Simulation summary

## PrLuSe3 in Cmcm
r2SCAN+rVV10 shifted to the HSE06 gap results
remark: 4f levels left out
computed onset above band gap: 1.06 eV
onset of direct absorption at 10 per μm: 2.92 eV
direct absorption at 589 nm: 0.54 per μm
efficiency of an ideal solar cell 0.5 μm thick by direct absorption: 9.1 %

## La4NiAl3O12 in I4/mmm
r2SCAN+U shifted to the HSE06 gap results
computed onset above band gap: 0.24 eV
onset of direct absorption at 10 per μm: 3.26 eV
direct absorption at 589 nm: 0.00 per μm
efficiency of an ideal solar cell 0.5 μm thick by direct absorption: 7.9 %

## ZnTe in P6422
r2SCAN+rVV10 shifted to the HSE06 gap results
computed onset above band gap: 0.24 eV
onset of direct absorption at 10 per μm: 2.83 eV
direct absorption at 589 nm: 1.6 per μm
efficiency of an ideal solar cell 0.5 μm thick by direct absorption: 24.5 %

## LiAuGa2S4 in I-4
r2SCAN shifted to the HSE06 gap results
computed onset above band gap: 0.07 eV
onset of direct absorption at 10 per μm: 3.57 eV
direct absorption at 589 nm: 0.00 per μm
efficiency of an ideal solar cell 0.5 μm thick by direct absorption: 10.2 %

## Tl3Np2TiS6 in C2/m
r2SCAN shifted to the HSE06 gap results
computed onset above band gap: 0.31 eV
onset of direct absorption at 10 per μm: 1.65 eV
efficiency of an ideal solar cell 0.5 μm thick by direct absorption: 23.4 %

## Rb3Tl3PbO8 in R-3m
r2SCAN shifted to the HSE06 gap results
computed onset above band gap: 0.64 eV
onset of direct absorption at 10 per μm: 3.36 eV
direct absorption at 589 nm: 0.00 per μm
efficiency of an ideal solar cell 0.5 μm thick by direct absorption: 8.5 %

## YSbTe in Pnma
r2SCAN+rVV10 shifted to the HSE06 gap results
computed onset above band gap: 0.55 eV
onset of direct absorption at 10 per μm: 1.22 eV
direct absorption at 589 nm: 33 per μm
efficiency of an ideal solar cell 0.5 μm thick by direct absorption: 8.9 %

## PbNi2F9 in C2
r2SCAN+U shifted to the HSE06 gap results
computed onset above band gap: 0.00 eV
onset of direct absorption at 10 per μm: 1.36 eV
direct absorption at 589 nm: 9.8 per μm
efficiency of an ideal solar cell 0.5 μm thick by direct absorption: 33.7 %

## K3OBr in P4/mbm
r2SCAN+rVV10 shifted to the HSE06 gap results
computed onset above band gap: 0.03 eV
onset of direct absorption at 10 per μm: 5.32 eV
direct absorption at 589 nm: 0.00 per μm
efficiency of an ideal solar cell 0.5 μm thick by direct absorption: 16.1 %

## Cu10Zn2Sb4S13 in I-42m
r2SCAN shifted to the HSE06 gap results
computed onset above band gap: 0.17 eV
onset of direct absorption at 10 per μm: 2.01 eV
direct absorption at 589 nm: 12 per μm
efficiency of an ideal solar cell 0.5 μm thick by direct absorption: 25.1 %

## MoTe2 in P63mc
r2SCAN+rVV10 shifted to the HSE06 gap results
computed onset above band gap: 0.15 eV
onset of direct absorption at 10 per μm: 1.50 eV
direct absorption at 589 nm: 31 per μm
efficiency of an ideal solar cell 0.5 μm thick by direct absorption: 28.5 %

## NdYCl3 in C2/m
r2SCAN+rVV10 shifted to the HSE06 gap results
remark: 4f levels left out
computed onset above band gap: 0.13 eV
onset of direct absorption at 10 per μm: 1.40 eV
direct absorption at 589 nm: 32 per μm
efficiency of an ideal solar cell 0.5 μm thick by direct absorption: 28.6 %

## AgCrSe2 in P-3m1
r2SCAN shifted to the HSE06 gap results
computed onset above band gap: 0.42 eV
onset of direct absorption at 10 per μm: 1.28 eV
direct absorption at 589 nm: 23 per μm
efficiency of an ideal solar cell 0.5 μm thick by direct absorption: 13.9 %

## TlGe2VBr8 in P-3
r2SCAN+U+rVV10 shifted to the HSE06 gap results
computed onset above band gap: 0.02 eV
onset of direct absorption at 10 per μm: 4.12 eV
direct absorption at 589 nm: 0.00 per μm
efficiency of an ideal solar cell 0.5 μm thick by direct absorption: 16.1 %

## SrNpN3 in C2/m
r2SCAN shifted to the HSE06 gap results
computed onset above band gap: 0.20 eV
onset of direct absorption at 10 per μm: 1.53 eV
direct absorption at 589 nm: 16 per μm
efficiency of an ideal solar cell 0.5 μm thick by direct absorption: 27.8 %

## Bi2O2Se in C2/c
r2SCAN+rVV10 shifted to the HSE06 gap results
computed onset above band gap: 0.31 eV
onset of direct absorption at 10 per μm: 2.44 eV
direct absorption at 589 nm: 3.4 per μm
efficiency of an ideal solar cell 0.5 μm thick by direct absorption: 19.4 %

## GaGeBr in Cmcm
r2SCAN+rVV10 shifted to the HSE06 gap results
computed onset above band gap: 0.03 eV
onset of direct absorption at 10 per μm: 2.04 eV
efficiency of an ideal solar cell 0.5 μm thick by direct absorption: 28.8 %

## BiAuS2 in Cm
r2SCAN shifted to the HSE06 gap + spin-orbit coupling results
computed onset above band gap: 0.23 eV
onset of direct absorption at 10 per μm: 1.71 eV
direct absorption at 589 nm: 24 per μm
efficiency of an ideal solar cell 0.5 μm thick by direct absorption: 26.2 %

## Dy3BeCrS7 in P63
r2SCAN shifted to the HSE06 gap results
remark: 4f levels left out
computed onset above band gap: 0.04 eV
onset of direct absorption at 10 per μm: 3.16 eV
direct absorption at 589 nm: 0.00 per μm
efficiency of an ideal solar cell 0.5 μm thick by direct absorption: 19.2 %